HgSrCsF6 (space group No. 74) by DFT-r2SCAN → conduction-band effective mass 16.00 m₀
NpBa2N3 (space group No. 67) by DFT-r2SCAN → V/N 20.8 A^3/atom